Formula	Space group	Method	Cell volume (32 atoms) [Å³]	Volume per atom [Å³]
Mo4VSiB2	I4/mcm	r²SCAN	390.7	12.21